formula  symmetry  method  remark  net moment [μB per formula unit]
YTiNbMo2O12  Cm, monoclinic  r²SCAN+rVV10  -  0.00
FeCoNi  P3m1, trigonal  DFT-PBE  another spin order may be lower  4.73